DFT results

DFT-r2SCAN predicts that RbAg₂F₃ (Pmmn, No. 59) has a Bader partial charge averaged over Rb sites of 0.89 e, a Bader partial charge averaged over Ag sites of 0.72 e and a Bader partial charge averaged over F sites of -0.78 e. DFT-r2SCAN predicts that SrLaAuO₃ (Cmcm, No. 63) has a Bader partial charge averaged over Sr sites of 1.59 e, a Bader partial charge averaged over La sites of 2.10 e, a Bader partial charge averaged over Au sites of 0.16 e and a Bader partial charge averaged over O sites of -1.28 e. r2SCAN+rVV10 gives Ba₃InBi₃ (Pnma, No. 62) a Bader partial charge averaged over Ba sites of 1.27 e, a Bader partial charge averaged over In sites of 0.18 e and a Bader partial charge averaged over Bi sites of -1.33 e. r2SCAN+rVV10 gives Sr₃CrAs₃ (Cmce, No. 64) a Bader partial charge averaged over Sr sites of 1.42 e, a Bader partial charge averaged over Cr sites of 0.81 e and a Bader partial charge averaged over As sites of -1.69 e. r2SCAN+rVV10 predicts that C9H8ClNO3 (P-1) has a Bader partial charge averaged over C sites of 0.32 e, a Bader partial charge averaged over H sites of 0.15 e, a Bader partial charge averaged over O sites of -1.07 e, a Bader partial charge averaged over N sites of -0.63 e and a Bader partial charge averaged over Cl sites of -0.22 e. r2SCAN+rVV10 predicts that C₁₇H₁₅BrN₂O₃ (P1̄, No. 2) has a Bader partial charge averaged over C sites of 0.23 e, a Bader partial charge averaged over H sites of 0.10 e, a Bader partial charge averaged over O sites of -1.06 e, a Bader partial charge averaged over N sites of -1.05 e and a Bader partial charge averaged over Br sites of -0.09 e. DFT-r2SCAN gives ZrNi₈Au₃ (R3m, No. 160) a Bader partial charge averaged over Zr sites of 1.78 e, a Bader partial charge averaged over Ni sites of -0.07 e and a Bader partial charge averaged over Au sites of -0.41 e. r2SCAN+rVV10 gives C₁₆H₁₂N₄O₄Zn (C2/c, No. 15) a Bader partial charge averaged over Zn sites of 1.32 e, a Bader partial charge averaged over C sites of 0.48 e, a Bader partial charge averaged over O sites of -1.26 e, a Bader partial charge averaged over N sites of -1.35 e and a Bader partial charge averaged over H sites of 0.13 e. r2SCAN+rVV10 gives CsCeHgBr₆ (P312, No. 149) a Bader partial charge averaged over Cs sites of 0.87 e, a Bader partial charge averaged over Ce sites of 1.99 e, a Bader partial charge averaged over Hg sites of 0.80 e and a Bader partial charge averaged over Br sites of -0.61 e. DFT-r2SCAN predicts that SrCaMnS3 (Pnma) has a Bader partial charge averaged over Sr sites of 1.54 e, a Bader partial charge averaged over Ca sites of 1.55 e, a Bader partial charge averaged over Mn sites of 1.13 e and a Bader partial charge averaged over S sites of -1.40 e. DFT-r2SCAN gives Pt₇Ga (Fm3̄m, No. 225) a Bader partial charge averaged over Pt sites of -0.14 e and a Bader partial charge averaged over Ga sites of 0.98 e. DFT-r2SCAN gives MgV₂Te₂O₁₀ (P1̄, No. 2) a Bader partial charge averaged over Mg sites of 1.78 e, a Bader partial charge averaged over V sites of 2.33 e, a Bader partial charge averaged over Te sites of 2.47 e and a Bader partial charge averaged over O sites of -1.14 e. r2SCAN+U predicts that ramsdellite MnO₂ has a Bader partial charge averaged over Mn sites of 2.03 e and a Bader partial charge averaged over O sites of -1.01 e. r2SCAN+rVV10 gives HfSnO3 (R-3) a Bader partial charge averaged over Hf sites of 2.68 e, a Bader partial charge averaged over Sn sites of 1.41 e and a Bader partial charge averaged over O sites of -1.36 e. r2SCAN+rVV10 gives In2HfI4Br2 (C2/m) a Bader partial charge averaged over In sites of 0.72 e, a Bader partial charge averaged over Hf sites of 2.16 e, a Bader partial charge averaged over I sites of -0.57 e and a Bader partial charge averaged over Br sites of -0.65 e. DFT-r2SCAN gives NbPdGe (Pnma, No. 62) a Bader partial charge averaged over Nb sites of 1.11 e, a Bader partial charge averaged over Pd sites of -0.68 e and a Bader partial charge averaged over Ge sites of -0.43 e. r2SCAN+rVV10 gives Rb₅AuBi₂ (R3̄m, No. 166) a Bader partial charge averaged over Rb sites of 0.70 e, a Bader partial charge averaged over Au sites of -0.86 e and a Bader partial charge averaged over Bi sites of -1.31 e. DFT-r2SCAN predicts that rock-salt GdP has a Bader partial charge averaged over Gd sites of 1.74 e and a Bader partial charge averaged over P sites of -1.74 e. DFT-r2SCAN predicts that ZrNi2Si2 (I4/mmm) has a Bader partial charge averaged over Zr sites of 1.68 e, a Bader partial charge averaged over Ni sites of -0.62 e and a Bader partial charge averaged over Si sites of -0.22 e. DFT-r2SCAN predicts that Nb₂RhPd (P4/mmm, No. 123) has a Bader partial charge averaged over Nb sites of 0.97 e, a Bader partial charge averaged over Rh sites of -0.98 e and a Bader partial charge averaged over Pd sites of -0.96 e. r2SCAN+rVV10 gives RbLaZnTe3 (Cmcm) a Bader partial charge averaged over Rb sites of 0.80 e, a Bader partial charge averaged over La sites of 1.75 e, a Bader partial charge averaged over Zn sites of 0.51 e and a Bader partial charge averaged over Te sites of -1.02 e. r2SCAN+rVV10 predicts that C18H14N2S4 (P21/c) has a Bader partial charge averaged over C sites of 0.06 e, a Bader partial charge averaged over H sites of 0.05 e, a Bader partial charge averaged over N sites of -1.34 e and a Bader partial charge averaged over S sites of 0.25 e. r2SCAN+rVV10 predicts that BaAg₆Te₄ (Cm, No. 8) has a Bader partial charge averaged over Ag sites of 0.12 e, a Bader partial charge averaged over Ba sites of 1.40 e and a Bader partial charge averaged over Te sites of -0.53 e. r2SCAN+rVV10 predicts that HTeO3 (Pna21) has a Bader partial charge averaged over H sites of 0.65 e, a Bader partial charge averaged over Te sites of 3.00 e and a Bader partial charge averaged over O sites of -1.22 e.